Computed values

TeSe3O (P1) was studied in r2SCAN+rVV10, where its heat capacity at 50 K and constant volume equals 47.0 J/(mol K), its heat capacity at 100 K and constant volume equals 80.0 J/(mol K), its heat capacity at 200 K and constant volume equals 105.0 J/(mol K), its heat capacity at 298 K and constant volume equals 113.5 J/(mol K), its heat capacity at 600 K and constant volume equals 121.5 J/(mol K) and its heat capacity at 1000 K and constant volume equals 123.5 J/(mol K).

YAgO2 (P6_3/mmc) was studied in r2SCAN, where its S_vib at 50 K equals 16.0 J/(mol K), its S_vib at 100 K equals 38.8 J/(mol K), its S_vib at 200 K equals 77.6 J/(mol K), its S_vib at 298 K equals 108.4 J/(mol K), its S_vib at 600 K equals 171.2 J/(mol K) and its S_vib at 1000 K equals 220.4 J/(mol K).

Within r2SCAN+rVV10, ordered Sr0.8Ca0.2S (I4/mmm) is found to have a S_vib at 50 K of 5.2 J/(mol K), a S_vib at 100 K of 20.4 J/(mol K), a S_vib at 200 K of 46.8 J/(mol K), a S_vib at 298 K of 65.0 J/(mol K), a S_vib at 600 K of 98.8 J/(mol K) and a S_vib at 1000 K of 124.0 J/(mol K).

Within r2SCAN, Sc6CoPt5 (Cmmm) is found to have a formation energy relative to the convex hull of 3 meV atom⁻¹, a cohesive energy (E_coh) of 5.94 eV atom⁻¹, an electronic DOS g(E_F) of 0.43 per eV per atom, a band-structure Sommerfeld coefficient γ_band of 12.2 mJ/(mol K²), a ρ of 10.35 g cm⁻³ and a spin-orbit-corrected formation energy per atom of -1.144 eV atom⁻¹.

Sc3CoIn2 (P4/mmm) (biaxial ε_∥ = -2.4%, (110) plane) was studied in PBEsol+DMFT, where its electronic specific heat coefficient equals 14.922 mJ/(mol K²).

La2PtSn3 (Pmm2) was studied in r2SCAN, where its formation energy relative to the convex hull equals 63 meV atom⁻¹, its cohesive energy (E_coh) equals 4.78 eV atom⁻¹, its electronic DOS g(E_F) equals 0.45 per eV per atom, its band-structure Sommerfeld coefficient γ_band equals 6.36 mJ/(mol K²), its ρ equals 8.21 g cm⁻³ and its spin-orbit-corrected formation energy per atom equals -0.884 eV atom⁻¹.

CeSm5N6 (C2/m) was studied in r2SCAN, where its electronic DOS g(E_F) equals 0.24 per eV per atom, its band-structure Sommerfeld coefficient γ_band equals 6.8 mJ/(mol K²) and its ρ equals 8.43 g cm⁻³.

Within r2SCAN, ordered Mg3In0.5Ga0.5 (P4/mmm) is found to have a formation energy relative to the convex hull of 21 meV atom⁻¹, a cohesive energy (E_coh) of 2.03 eV atom⁻¹, an electronic DOS g(E_F) of 0.38 per eV per atom, a band-structure Sommerfeld coefficient γ_band of 3.60 mJ/(mol K²) and a ρ of 3.24 g cm⁻³.

Within r2SCAN+U, Mg2Co3O8 (P-1) is found to have a heat capacity at 50 K and constant volume of 13 J/(mol K), a heat capacity at 100 K and constant volume of 57 J/(mol K), a heat capacity at 200 K and constant volume of 160 J/(mol K), a heat capacity at 298 K and constant volume of 225 J/(mol K), a heat capacity at 600 K and constant volume of 292 J/(mol K) and a heat capacity at 1000 K and constant volume of 312 J/(mol K).

Zn0.5Ge0.26Si0.24O1.5 glass was studied in r2SCAN+rVV10 (remark: a learned potential made the glass), where its vibrational entropy at 300 K equals 2.32 k_B per atom and its zero-point energy (ZPE) equals 77.5 meV atom⁻¹.

Y5Mg4Pd2 (Pbam) was studied in r2SCAN, where its formation energy relative to the convex hull equals 0.0 meV atom⁻¹, its cohesive energy (E_coh) equals 3.67 eV atom⁻¹, its electronic DOS g(E_F) equals 0.90 per eV per atom, its band-structure Sommerfeld coefficient γ_band equals 23.3 mJ/(mol K²) and its ρ equals 4.51 g cm⁻³.

NbFe6Al6 (Immm) was studied in r2SCAN, where its formation energy relative to the convex hull equals 33 meV atom⁻¹, its cohesive energy (E_coh) equals 4.58 eV atom⁻¹, its electronic DOS g(E_F) equals 0.59 per eV per atom, its band-structure Sommerfeld coefficient γ_band equals 18.1 mJ/(mol K²) and its ρ equals 5.62 g cm⁻³.